Task: estimate the r2SCAN result for MgHfAuIn (P4mm).
Answer: mean Bader charge (Mg) 1.57 e, mean Bader charge (Hf) 1.21 e, mean Bader charge (Au) -1.79 e and mean Bader charge (In) -0.99 e

Task: estimate the r2SCAN result for Ta₃V₃Rh₂ (Pmm2).
Answer: mean Bader charge (Ta) 0.58 e, mean Bader charge (V) 0.70 e and mean Bader charge (Rh) -1.92 e